crystal & space group & system & functional & result \\
\hline
InAuAt$_{4}$ & I$\bar{4}$, #82 & - & HSE & theoretical energy band gap 1.67 eV \\
SnNbSe2 & P63/mmc & - & r²SCAN & shear elastic modulus 27.9 GPa; Young's modulus 73.3 GPa; Poisson ratio (ν) 0.31; density 6.47 g cm⁻³; K 65.7 GPa; universal anisotropic index 4.0 \\
Ga$_{4}$PAsSb$_{2}$ & Pmm2, #25 & -0.75% axial strain in the [010] direction & r²SCAN & lowest optical-branch frequency at the BZ center (negative for an imaginary mode) 58.17 cm-1 \\
strontium bismuth iridium oxide (Sr$_{2}$BiIrO$_{6}$) & R$\bar{3}$, #148 & - & r²SCAN & basal-plane hole effective mass 1.9 m_0; m$_{h}$* along c 7.2 m_0 \\
intermetallic ZrRhPdAu & Pmmm, #47 & +0.8% axial strain in the [010] direction & GGA-PBEsol & density of electronic states g(E) within roughly 0.2 eV on either side of the Fermi level 0.194 states/eV per atom; Fermi-surface average of v$_{F}$ 3.641 10⁵ m/s; strain-induced change in total energy 0.615 meV per atom; tension-positive uniaxial stress 1.537 GPa \\
BiOBr(001)/SrTiO$_{3}$(100) stack & - & - & r²SCAN+rVV10 & interface separation energy 0.449 J m⁻²; minimum interfacial distance 2.94 Å; potential step due to the interface dipole -0.807 eV \\
C$_{28}$H$_{22}$Cl$_{4}$N$_{2}$Pt & P$\bar{1}$, #2 & - & r²SCAN+rVV10 & shear elastic modulus 4.8 GPa; Young's modulus 12.7 GPa; Poisson ratio (ν) 0.31; density 1.79 g cm⁻³; K 10.1 GPa; universal anisotropic index 1.9 \\
strontium iron oxide (Sr$_{3}$Fe$_{2}$O$_{5}$) & Immm, #71 & start: r²SCAN+U & G0W0@r²SCAN+U & G0W0 band gap starting from r2SCAN+U 1.84 eV; smallest same-spin direct gap from G0W0 on top of r²SCAN+U 1.88 eV; conduction band edge spin splitting (G0W0 on r2SCAN+U) 0.00 eV; valence band edge spin splitting (G0W0 on r2SCAN+U) 0.00 eV \\